Computed values

## Ta$_3$InC$_2$S$_2$ [P6$_3$/mmc, hexagonal]
r2SCAN results
mass per unit volume: 9.92 g/cm³
cohesion energy: 6.76 eV per atom
density of states at the Fermi level: 0.277 per eV per atom

## (110) Ti$_2$MoSb surface [P4/mmm, tetragonal], 7.2 Å thick
r2SCAN+SOC results
WF: 4.4 eV

## tetragonal BiOBr [P4/nmm], at 600 K
r2SCAN+rVV10 results
phonon frequency below which 50% of the heat is carried: 48 cm-1
phonon frequency below which 90% of the heat is carried: 310 cm-1

## Sc$_3$InAl$_2$ [P4/mmm, tetragonal]
r2SCAN results
3d-projected electron count per Sc site in the occupied bands: 1.9
mean energy of the filled scandium 3d states measured from the Fermi level: -1.56 eV
5s-projected electron count per In site in the occupied bands: 1.1
mean energy of the filled indium 5s states measured from the Fermi level: -5.96 eV
5p-projected electron count per In site in the occupied bands: 2.4
mean energy of the filled indium 5p states measured from the Fermi level: -2.67 eV

## C$_{10}$H$_6$N$_8$ [P2$_1$/c, monoclinic]
r2SCAN+rVV10 shifted to the HSE06 gap results
static refractive index n(0): 1.87
ε$_{inf}$: 3.51
refractive index n (λ = 589 nm): 1.95
long-wavelength birefringence: 0.542
birefringence at a wavelength of 589 nm: 0.606
lowest photon energy with direct absorption coefficient α$_{dir}$ ≥ 1 μm⁻¹: 2.78 eV

## pyrite-type SiO$_2$ [Pa$\bar{3}$, cubic], at 6 GPa
vdW-DF3-opt1 results
lowest optical-branch frequency at the BZ center (negative for an imaginary mode): 328.8 cm-1

## Ta$_2$Ti$_2$Ru [I4/mmm, tetragonal]
r2SCAN results
lowest optical-branch frequency at the BZ center (negative for an imaginary mode): 97.43 cm-1

## K2Ag3Cl8 [P4/mmm]
r2SCAN+rVV10 results
volume per atom: 25 Å³ per atom

## Ag$_2$CdGeTe$_3$Se [Cm, monoclinic], Cd monovacancy (V$_\text{Cd}$), under the most favorable growth conditions for the defect
r2SCAN+rVV10 with HSE06 band edges results
defect formation energy E^f for a mid-gap Fermi level: 0.96 eV

## Cs$_5$H$_4$Br [C2/m, monoclinic]
r2SCAN+rVV10 results
hole effective mass along b: 1.2 mₑ
effective mass of holes at 2° to the c-axis: 2.2 mₑ
hole effective mass m$_h$* at 2° from the (100) normal: 4.6 mₑ

## Mn$_2$N [C2/m, monoclinic]
r2SCAN results
size of the N NMR quadrupolar coupling C$_Q$: 0.410 MHz
position of the highest-frequency peak in the nitrogen NQR spectrum: 0.376 MHz

## TaSe2 [Pm]
HSE06 results
highest Ta on-site moment magnitude within atom-centered spheres: 0.45 Bohr magnetons

## LuTaO$_4$ [I4$_1$/a, tetragonal], Cl on the O site (Cl$_\text{O}$)
r2SCAN with HSE06 band edges results
remark: further charges may be stable
no-phonon line energy for hole trapping by the defect in charge state 0: 4.38 eV
reorganisation energy λ for hole capture by a centre of charge 0: 0.95 eV
⟨ħω⟩ (h⁺ capture, initial q = 0): 74 meV
classical barrier for nonradiative hole capture in charge state 0: 3.09 eV
E$_{em}$ (radiative h⁺ capture, initial charge 0): 3.43 eV
PL band width W(300 K) for hole capture by the 0 state: 0.66 eV

## PtZnGe [F$\bar{4}$3m, cubic]
r2SCAN results
real part of the dielectric constant at a wavelength of 633 nm: -13
imaginary dielectric function ε$_2$(633 nm): 5.5

## ZrNbAl [Pmmm, orthorhombic]
r2SCAN results
enthalpy of formation: -0.4 eV per atom

## MgSn3 [I4/mmm]
r2SCAN results
density of states at the Fermi level: 0.49 per eV per atom

## Pd$_5$Au$_6$Zn [Immm, orthorhombic]
r2SCAN results
bare Drude plasma energy: 5.62 eV
minimum Drude plasma frequency over polarization directions: 5.07 eV
plasmonic figure of merit −ε′/ε″ at 633 nm: 0.41
total solar absorptance of an opaque surface: 35 %
T$_{lum}$ (film thickness 10 nm): 29 %
width of the hyperbolic region: 0.00 eV

## LiCdBN2 [I-4m2]
r2SCAN+rVV10 results
enthalpy of formation: -0.6 eV per atom

## ZnIr$_2$Te$_4$ [Fd$\bar{3}$m, cubic]
r2SCAN+rVV10 results
hull distance: 48 meV/atom
cohesion energy: 4.17 eV per atom
mass per unit volume: 9.10 g/cm³
formation enthalpy with spin-orbit coupling: -0.305 eV per atom

## RuIrZnSn [F$\bar{4}$3m, cubic], 193Ir Mössbauer spectrum
r2SCAN results
Ir isomer shift δ (vs. Ir metal): -1.31 mm/s
iridium quadrupole splitting Δ: 0.00 mm/s

## La$_6$MnGe$_2$S$_{14}$ [P3, trigonal], T = 600 K
r2SCAN results
lattice thermal conductivity (k$_L$): 1.0 W/m-K
κ$_L$ (isotopically pure): 1.0 W/m-K
phonon thermal conductivity for a grain size of 100 nm: 0.85 W/m-K
lattice thermal diffusivity: 0.61 mm²/s
C$_V$ per unit volume: 1.71 MJ/(m³ K)
heat-capacity-weighted anharmonic phonon linewidth as a percentage of frequency: 5.3

## (101) MgBeSe$_2$ surface [I$\bar{4}$2d, tetragonal]
r2SCAN results
surface energy: 0.7 J m⁻²

## SrZn [P6$_3$/mmc, hexagonal]
r2SCAN+rVV10 results
unscreened plasma frequency: 3.44 eV
rms Fermi velocity ⟨v_F²⟩^(1/2): 4.68 ×10⁵ m/s
figure of merit ρ$_{0λ}$: 22.9 ×10⁻¹⁶ Ω m²
lowest free-carrier plasma energy: 3.18 eV
maximum Drude plasma frequency: 3.91 eV
product of resistivity and electron mean free path along the most favourable axis: 17.5 ×10⁻¹⁶ Ω m²

## MoNi [P2$_1$/m, monoclinic]
r2SCAN results
Bader volume averaged over Mo sites: 14.0 Å3
Bader volume averaged over Ni sites: 11.8 Å3

## Gd$_6$OsO$_{12}$ [R$\bar{3}$, rhombohedral]
r2SCAN results
hull distance: 0.0 meV/atom
cohesion energy: 6.71 eV per atom
mass per unit volume: 8.23 g/cm³
formation enthalpy with spin-orbit coupling: -3.224 eV per atom

## Ir$_2$Pt$_3$P$_{10}$ [P2$_1$/c, monoclinic]
r2SCAN results
volume per atom: 16 Å³ per atom

## C$_2$H$_8$ClNOGe [P$\bar{1}$, triclinic], at 3 GPa
LDA results
hole conductivity effective mass (directional harmonic mean): 2.245 mₑ

## Fe7(HPO4)4(PO4)2 [P-1]
r2SCAN+U results
hull distance: 3 meV/atom
mass per unit volume: 3.66 g/cm³

## In$_2$GeSe [I$\bar{4}$2d, tetragonal]
r2SCAN+rVV10 results
EFG tensor eigenvalue V$_{zz}$ for In: -22.6 ×10²¹ V/m²
In quadrupolar asymmetry parameter η$_Q$: 0.42
size of the In NMR quadrupolar coupling C$_Q$: 423 MHz
position of the highest-frequency peak in the indium NQR spectrum: 69.4 MHz
EFG tensor eigenvalue V$_{zz}$ for Ge: -0.59 ×10²¹ V/m²
Ge quadrupolar asymmetry parameter η$_Q$: 0.00

## Au2C [P63/mmc]
r2SCAN results
lowest optical-branch frequency at the BZ center (negative for an imaginary mode): -39.46 cm-1

## Mg$_2$Sn$_2$PAs$_3$ [C2, monoclinic]
PBEsol results
incompressibility: 53 GPa

## GdMgB5O10 [P21/c]
r2SCAN results
net magnetic moment μ: 0.0 μB/atom